C$_{7}$H$_{10}$O$_{5}$ (P1) (pressurized to 1 GPa) was studied in r²SCAN+D3(BJ), where its largest C–ligand distance in the first coordination shell equals 1.499 angstrom and its relative volume change equals -6.703 %.
Fe$_{2}$VC (Pna2$_{1}$) (-0.75% [100] uniaxial strain) was studied in DFT-PBEsol, where its largest C–ligand distance in the first coordination shell equals 2.399 angstrom and its ⟨ε$_{⊥}$⟩ equals 0.276 %.